Simulation summary

Crystal & Symmetry & Functional & Remark & Result \\
\hline
Mn$_{3}$Ge & P6$_{3}$/mmc, hexagonal & PBE & - & total spin moment 4.85 μB/formula unit \\
AgPdO$_{3}$ & Cmmm, orthorhombic & PBEsol & - & net moment 0.00 μB/formula unit \\
MnFe3Ni & Fmm2 & LDA & another spin order may be lower & total spin moment per formula unit 7.16 μB \\
titanium sesquioxide (Ti$_{2}$O$_{3}$) & I4$_{1}$/amd, tetragonal & r2SCAN+U & - & net moment 0.00 μB/formula unit \\
K2Ti(BO3)2 & R-3m & r2SCAN+rVV10 & - & total spin moment 0.00 μB per formula unit \\
Y2MgRu2 & Immm & r2SCAN & the magnetic order is undecided & magnetic moment per formula unit 0.00 μB \\
Sc$_{3}$BN & R$\bar{3}$m, rhombohedral & PBEsol & - & magnetic moment 0.00 μB/formula unit \\
BaPb$_{2}$As$_{2}$ & P$\bar{3}$m1, trigonal & r2SCAN+rVV10 & - & net moment per formula unit 0.00 μB \\
YNi$_{3}$B$_{4}$O$_{12}$ & R32, rhombohedral & PBE+U & another spin order may be lower & magnetic moment per formula unit 3.0 μB \\
MnCuIn$_{2}$ & P4/mmm, tetragonal & BEEF-vdW & another spin order may be lower & magnetic moment per formula unit 3.24 μB \\
LaRu$_{2}$B$_{2}$ & Fddd, orthorhombic & r2SCAN & - & total magnetic moment 0.00 μB per formula unit \\
Ba$_{4}$SrFeTa$_{2}$O$_{12}$ & Cm, monoclinic & r2SCAN+U & the magnetic order is undecided & total magnetic moment 4.0 μB per formula unit \\
TiVB$_{2}$P & P3m1, trigonal & r2SCAN & - & total spin moment 0.00 μB/formula unit \\
RhCo$_{2}$Ni$_{2}$Al$_{5}$ & P4/mmm, tetragonal & PBEsol+SOC & - & total magnetic moment 0.25 μB/formula unit \\
MnWO4 & P2/c & PBE+U & other calculations of this phase find no net moment & total magnetization per formula unit 5.00 μ_B \\
CaMn$_{2}$Sb$_{2}$ & P$\bar{3}$m1, trigonal & LDA & not the ground state & total spin moment 5.89 μB/formula unit \\
MnCo$_{2}$ & Fd$\bar{3}$m, cubic & PBEsol+SOC & - & net moment per formula unit 6.84 μB \\
C$_{3}$H$_{10}$CuO$_{8}$ & P$\bar{1}$, triclinic & r2SCAN+rVV10 & - & net magnetic moment 1.00 μB/formula unit \\
aluminum thiophosphate (AlPS$_{4}$) & P222, orthorhombic & HSE06+D3 & - & net moment per formula unit 0.00 μB \\
Hf$_{2}$Ta$_{5}$W$_{2}$N$_{10}$ & Pmm2, orthorhombic & r2SCAN & - & net moment 0.00 μB/formula unit \\
Sr$_{7}$YO$_{8}$ & Fm$\bar{3}$m, cubic & r2SCAN+rVV10 & - & total magnetic moment 0.00 μB per formula unit \\
Aurivillius-phase Bi$_{2}$W$_{2}$O$_{9}$ & Pbcn, orthorhombic & r2SCAN & - & magnetic moment 0.00 μB/formula unit \\
Fe$_{2}$CoNi$_{2}$ & I4/mmm, tetragonal & PBE & another spin order may be lower & magnetic moment per formula unit 7.85 μB \\
Ba2RuTaO6 & P4/mmm & PBE & another spin order may be lower & total spin moment 1.05 μB/formula unit \\